Formula, Space group, Theory, Result
Cu₃Pd₃Sb₂, No. 25, GGA-PBE, volume of the unit cell (8 atoms) 129.9 Å³
MgAuY₂, No. 225, PET-MAD-S 1.6 (machine-learned potential), unit-cell volume 389.5 Å³; number of atoms in the cell 16
CdMg2S2Se, Cm, PET-OMAD-S (machine-learned potential), volume of the conventional unit cell 292.6 Å³; number of atoms in the cell 12; volume per atom 24.38 Å³
La₃PTe₂, No. 164, r2SCAN+rVV10, volume of the conventional unit cell 189.3 Å³; number of atoms in the cell 6